Computed values

Formula	Space group	Theory	Result
monoclinic Ba3Zn8Ga3	#12	r²SCAN	bare Drude plasma energy 3.31 eV; lowest principal unscreened plasma frequency 2.40 eV; lowest-energy plasmon 10.52 eV; plasmonic quality factor −ε1/ε2 at 633 nm 0.06; solar absorptance of an opaque sample 39 %; daylight transmission at 10 nm thickness 19 %
orthorhombic Ba2Mg3Zn4	#64	r²SCAN	NN Mg–Zn separation 2.76 angstrom; NN Ba–Zn separation 3.27 angstrom
orthorhombic CuMg14AlO16	#47	r²SCAN	shear modulus G 122 GPa; elastic modulus 296 GPa; Poisson's ratio σ 0.21; ρ_calc 3.84 g/cc; K 168 GPa; A^U 0.21
C16H28Cl2F6P2Pd	P-1	HSE06	calculated energy gap 3.99 eV